Calculated properties

## tetragonal Ta2B(001)/orthorhombic Sb2Se3(100) Schottky contact
r2SCAN+rVV10 with HSE06 band edges results
remark: this method failed a lab check: a barrier's change between two metals on one substrate
n-type barrier height: 0.763 eV
p-type barrier height: 0.577 eV

## BaMgPt2O6 (space group P6_3/mcm, No. 193), temperature: 300
HSE06 results
c-axis κl at room temperature obtained by solving the BTE at the HSE06 level: 2.87 W/mK

## Li2Er2B2SeO10 (space group P2_1/c, No. 14)
r2SCAN results
crystallographic density Dx: 5.62 g cm⁻³
decomposition energy ΔEd (compound minus competing phases): 107 meV atom⁻¹

## Rh(001) on a rutile-type SnO2(100) substrate
r2SCAN+rVV10 results
remark: this method failed a lab check: a work of adhesion's change between two substrates
work of separation (WoS): 2.22 J/m²
metal–substrate work of adhesion Wa (not exceeding 2σ_metal): 2.22 J/m²
wetting angle θ: 106 °

## Ba2PtInO6 (space group Fm-3m, No. 225)
r2SCAN results
mean Ba Bader volume: 21.7 Å^3
mean Pt Bader volume: 11.4 Å^3
mean In Bader volume: 10.6 Å^3
mean O Bader volume: 12.4 Å^3

## LiCaAl3N4 (space group I4_1/a, No. 88)
r2SCAN results
in-plane (ab) hole effective mass: 1.6 m_0
mh* (∥ c): 1.6 m_0

## As2TeSe2 (space group Pmn2_1, No. 31)
r2SCAN results
E_f: -0.1 eV/atom

## YGeF7 (space group P21/c)
r2SCAN results
average self-force constant of Y: 258 N/m
average self-force constant of Ge: 600 N/m
average self-force constant of F: 154 N/m

## Na4AgAuAs2 (space group C2/m, No. 12)
r2SCAN results
Vzz at the As nucleus: -7.47 ×10²¹ V/m²
electric field gradient asymmetry η at the arsenic nucleus: 0.63
magnitude of the As quadrupole coupling constant: 56.1 MHz
frequency of the uppermost As NQR line: 29.9 MHz

## Bi2OSe2 (space group C2/m), temperature: 600, bands: hse06, carriers: electrons, doping: 19
r2SCAN's bands fitted to HSE06's (without spin-orbit coupling) results
Eg (HSE06) of the input bands: 1.41 eV

## chalcopyrite CdSnP2
r2SCAN+rVV10 and r2SCAN results
single-crystal elastic constant C11: 94.5 GPa
single-crystal elastic constant C12: 53.9 GPa
single-crystal elastic constant C13: 55.1 GPa
single-crystal elastic constant C33: 92.2 GPa
single-crystal elastic constant C44: 42.8 GPa
single-crystal elastic constant C66: 41.7 GPa

## Mg2Si (space group Fm-3m)
r2SCAN + SOC results
remark: The undoped crystal's own electrons and holes change the coefficient by 10 μV/K or more up to 10¹⁹ per cm³ at 600 K and up to 10¹⁹ at 900 K, and the second set's often at heavier doping and lower temperature too. Those values, of which some even have their sign reversed, hang on the gap, and on giving electrons and holes the same relaxation time. r2SCAN usually makes a gap too narrow. HSE06 gives these bands a gap of 0.55 eV
intrinsic S at room temperature (DOS scattering model): -569 uV/K
intrinsic S at T = 600 K (DOS scattering model): -283 uV/K
intrinsic S at T = 900 K (DOS scattering model): -182 uV/K

## Ca2WO5(001) (space group C2, No. 5), top layer O, then Ca
r2SCAN results
surface energy γ: 0.7 J/m²

## Zr6GeSb2 (space group P31m, No. 157), neutral Sb vacancy, 27-atom supercell
r2SCAN results
density of states within about 0.4 eV of the Fermi energy: 0.600 states/eV per atom

## Na2MnP2O7 (space group P-1, No. 2), Na-site Cd (5-fold site), sublattice concentration 1/8
HSE06 results
length of lattice vector a: 5.379 Å
unit-cell parameter b: 6.648 Å
lattice parameter c: 9.536 Å
mean dopant-site bond length (CN = 5): 2.568 Å
volume change per atom: 1.683 %

## melilite-type Ba2ZnGe2O7, Ge-site Sb
HSE06 results
E(+1/0) - E_VBM: 3.23 eV
E_CBM - E(+1/0): 1.81 eV
E(0/-1) - E_VBM: 3.62 eV
E_CBM - E(0/-1): 1.41 eV

## CdInVF6 (space group C2, No. 5)
r2SCAN+U results
net magnetization: 0.15 T

## TbRhO3 (space group Pnma), at 300 K
r2SCAN results
frequency at 50% cumulative lattice thermal conductivity: 67 1/cm
frequency at 90% cumulative lattice thermal conductivity: 241 1/cm

## SiSe2 (space group P2_1/c, No. 14), Se self-interstitial
r2SCAN+rVV10 with HSE06 band edges results
zero-phonon transition energy for hole capture by the q = -1 defect: 2.69 eV
relaxation energy for hole capture in charge state -1: 1.03 eV
mean phonon energy Eph for capture of a hole by the -1 charge state: 26 meV
S (Huang–Rhys, lower bound) for h⁺ capture at q = -1: 39.6
classical hole capture barrier from the configuration coordinate diagram (initial charge -1): 0.67 eV
PL peak position for radiative hole capture by the -1 charge state: 1.66 eV

## Nd3Au3Bi4 (space group I-43d)
r2SCAN+rVV10 results
vibrational free energy F_vib at T = 50 K: 15 meV atom⁻¹
vibrational free energy F_vib at T = 100 K: 6 meV atom⁻¹
vibrational free energy F_vib at T = 200 K: -26 meV atom⁻¹
vibrational free energy F_vib at T = 298 K: -70 meV atom⁻¹
vibrational free energy F_vib at T = 600 K: -251 meV atom⁻¹
vibrational free energy F_vib at T = 1000 K: -551 meV atom⁻¹

## MgCuP(10-10) (space group P6_3mc, No. 186), 3.4 Å thick film
r2SCAN results
surface energy γ: 1.2 J/m²

## BaIr2In8 (space group C2/m, No. 12)
r2SCAN results
calculated energy gap: 0.0 eV

## HfZr2SiO8 (space group I-42m, No. 121), external pressure of 15 GPa
r2SCAN results
lowest optical phonon frequency at Γ (imaginary shown as negative): 141.2 1/cm
mean high-frequency relative permittivity: 4.512
directionally averaged long-wavelength refractive index: 2.124
birefringence (ne − no): -0.066

## Ti2Ta8Ru (space group C2/m, No. 12)
r2SCAN results
modulus of the Ti atomic spin moment with SO coupling: 0.23 μ_B

## RbHI2 (space group I4/mcm)
HSE06 results
calculated minimum vertical band gap: 4.714 eV
modulus of rigidity (Hill average): 4.36 GPa
polycrystalline Young's modulus (Hill): 11.11 GPa
elastic stiffness constant C11: 15.88 GPa
elastic stiffness constant C12: 8.44 GPa
elastic stiffness constant C13: 4.41 GPa

## MAX-phase Ti2GeC
HSE06+D3 results
E_f: -1.0 eV/atom

## alluaudite-type NaMn3(HPO4)2(PO4)
r2SCAN+U shifted to the HSE06 gap results
direct absorption onset at α = 1 μm⁻¹: 6.10 eV
calculated absorption onset relative to the band gap: 1.18 eV
direct absorption onset at α = 10 μm⁻¹: 7.67 eV
linear absorption coefficient (direct transitions, 589 nm): 0.00 per μm
η_max of an ideal 0.5 μm thick solar cell (direct transitions only): 0.0 %

## La2O3-doped HfO2 glass (2.6 mol% La2O3)
r2SCAN+rVV10 results
remark: a learned potential made the glass; this method failed its lab check; its conductivities tend to be low
vibrational thermal conductivity at 600 K in the Allen–Feldman model: 0.979 W/mK

## SrCdBiF (space group P4/nmm, No. 129)
r2SCAN+rVV10 results
volume per atom: 24 Å³/atom

## ordered Sr0.5Ca1.5Sn(001) (space group Pmc2_1, No. 26), top layer Sr, then Ca and, on the other side, top layer Ca, then Ca and Sn
r2SCAN results
surface energy γ̄ (mean of top and bottom surfaces): 0.65 J/m²
average of the principal surface stresses (mean of both faces, tension positive): 0.7 N/m

## BiBS3O12 (space group C2/c, No. 15)
HSE06 results
calculated min. direct gap: 6.17 eV
calculated band gap in the presence of spin-orbit coupling: 4.94 eV
calculated minimum direct band gap with spin-orbit coupling: 4.96 eV

## Fe6Ge2P (space group P-62m, No. 189)
r2SCAN + SOC results
spin contribution to the magnetization: 1.37 T